Mn$_{3}$Ni$_{5}$ [Cmmm] / r²SCAN (remark: doubtful: it includes the strain energy of another functional's geometry) / E$_{form}$ -0.20 eV per atom
potassium ozonide (KO$_{3}$) [P2$_{1}$] / optB86b-vdW (remark: doubtful: it includes the strain energy of another functional's geometry) / E$_{form}$ -0.77 eV per atom; vs measured: KO3 (I4/mcm): formation enthalpy = -260.2 kJ/mol (298 K)
Rb$_{3}$Sc$_{3}$TiS$_{8}$ [R$\bar{3}$m] / r²SCAN+rVV10 / E$_{form}$ -1.93 eV per atom
Sr$_{3}$Al$_{2}$SnGe [Imm2] / optB88-vdW (remark: doubtful: it includes the strain energy of another functional's geometry) / E$_{form}$ -0.66 eV per atom
lead(II) sulfide (PbS) [Amm2] / HSE / E$_{form}$ -0.41 eV per atom; vs measured: PbS (Fm-3m): formation enthalpy = -100.4 kJ/mol (298 K)
BaMg$_{5}$Cu$_{2}$ [Immm] / r²SCAN / E$_{form}$ -0.05 eV per atom
Li$_{2}$AmF$_{6}$ [P$\bar{3}$1m] / r²SCAN / E$_{form}$ -3.39 eV per atom
LiLuMo$_{3}$O$_{8}$ [P6$_{3}$mc] / r²SCAN / E$_{form}$ -2.49 eV per atom
CaMgPN$_{3}$ [Cm], 1 + 1 superlattice / PBEsol+D3(BJ) (remark: doubtful: it includes the strain energy of another functional's geometry) / E$_{form}$ -1.11 eV per atom
V$_{2}$GaO$_{6}$ [C2/m] / r²SCAN / E$_{form}$ -2.36 eV per atom
RuPd$_{3}$Co$_{2}$Si$_{3}$ [Amm2] / BEEF-vdW (remark: doubtful) / E$_{form}$ -0.42 eV per atom
CuMgNiF$_{6}$ [P4$_{2}$nm] / r²SCAN+U / E$_{form}$ -2.64 eV per atom
olivine-type Tm$_{2}$ZnS$_{4}$ / GGA-PBE / E$_{form}$ -1.72 eV per atom
ordered Rb$_{0.5}$Li$_{0.5}$F [C2/c] / r²SCAN / E$_{form}$ -3.02 eV per atom
cadmium orthogermanate (Cd$_{2}$GeO$_{4}$) [Fddd] / r²SCAN / E$_{form}$ -1.56 eV per atom
Sc$_{2}$CoGe$_{2}$ [C2/m] / r²SCAN / E$_{form}$ -0.76 eV per atom
Rb$_{2}$NaAgF$_{6}$ [Fm$\bar{3}$m] / r²SCAN / E$_{form}$ -2.37 eV per atom
ScSbF6 [C2/m] / LDA (remark: doubtful: it includes the strain energy of another functional's geometry) / E$_{form}$ -3.25 eV per atom
Cd5STeSe3 [Pm] / LDA (remark: doubtful: it includes the strain energy of another functional's geometry) / E$_{form}$ -0.48 eV per atom
Mg$_{3}$AsCl$_{3}$ [Pm] / revTPSS (remark: doubtful: it includes the strain energy of another functional's geometry) / E$_{form}$ -1.34 eV per atom
CsLiSi$_{2}$Te$_{3}$ [R3] / GGA-PBEsol / E$_{form}$ -0.28 eV per atom
ZnSnS$_{3}$ [R$\bar{3}$] / SevenNet-0 (machine-learned potential) (remark: doubtful: it relaxed to a cell whose proportions differ from the given one's by over 8%) / E$_{form}$ -0.46 eV per atom
K3Pr3ZrS8 [R-3m] / r²SCAN+rVV10 / E$_{form}$ -2.05 eV per atom
K3PaTe8 [I-42m] / r²SCAN+rVV10 / E$_{form}$ -0.79 eV per atom
epsilon′-Mg$_{54}$Ag$_{17}$ / r²SCAN / E$_{form}$ -0.13 eV per atom
rock-salt AgCl [Fm-3m] / r²SCAN / E$_{form}$ -0.64 eV per atom; vs measured: formation enthalpy = -127.07 kJ/mol (chlorargyrite, 298.15 K)
Ca$_{2}$ZnHfS$_{5}$ [Cmc2$_{1}$] / r²SCAN / E$_{form}$ -1.86 eV per atom
SrMgCuGe2 [I-4m2] / r²SCAN / E$_{form}$ -0.45 eV per atom
Sr$_{2}$Au$_{3}$ [Cmcm] / r²SCAN / E$_{form}$ -0.80 eV per atom
ordered Hf$_{0.5}$Ti$_{0.5}$Se$_{2}$ [C2/c] / rVV10 / E$_{form}$ -1.17 eV per atom
ordered Ba$_{1.5}$Sr$_{0.5}$GeTe$_{4}$ [Pm] / GGA-PBEsol / E$_{form}$ -1.00 eV per atom
GdTbAg$_{2}$Se$_{4}$ [Cmm2] / r²SCAN / E$_{form}$ -1.43 eV per atom